{"formula": "CoMn₂Ti₃", "sg": "P4/mmm", "xc": "r²SCAN", "logarithmic volume derivative of the magnetic moment": 6.75, "bulk modulus under hydrostatic loading [GPa]": 132}
{"formula": "Sn₄Ti₆Gd", "sg": "R3̄m", "xc": "r²SCAN", "logarithmic volume derivative of the magnetic moment": 0.55, "bulk modulus under hydrostatic loading [GPa]": 99.9}
{"formula": "La₃Ca₂Ge₃", "sg": "P6₃/mcm", "xc": "r²SCAN", "logarithmic volume derivative of the magnetic moment": 0.02, "bulk modulus under hydrostatic loading [GPa]": 49.7}
{"formula": "TaCrS₄", "sg": "P2/m", "xc": "r2SCAN+rVV10", "logarithmic volume derivative of the magnetic moment": 0.16, "bulk modulus under hydrostatic loading [GPa]": 30.9}
{"formula": "SnNiCe", "sg": "P6₃/mmc", "xc": "r²SCAN", "logarithmic volume derivative of the magnetic moment": 1.09, "bulk modulus under hydrostatic loading [GPa]": 63.9}
{"formula": "TaFeSr₂O₆", "sg": "Fm3̄m", "xc": "r2SCAN+U", "logarithmic volume derivative of the magnetic moment": 0.04, "bulk modulus under hydrostatic loading [GPa]": 176}
{"formula": "TiY₈", "sg": "I4/mmm", "xc": "r²SCAN", "logarithmic volume derivative of the magnetic moment": 2.31, "bulk modulus under hydrostatic loading [GPa]": 38.2}
{"formula": "Mn₄K₃F₁₂", "sg": "Im3̄m", "xc": "r2SCAN+U", "logarithmic volume derivative of the magnetic moment": 0.02, "bulk modulus under hydrostatic loading [GPa]": 79.7}